| crystal | symmetry | theory | result |
|---|---|---|---|
| silicon tetrahydride | I-43m | PET-OMat-S+D3(BJ) (machine-learned potential) | unit cell volume (Z = 2) 125.0 Å³ |
| ZrHf3Si4 | Pc | DFT (PBEsol) | cell volume V 269.3 Å³; number of atoms in the cell 16 |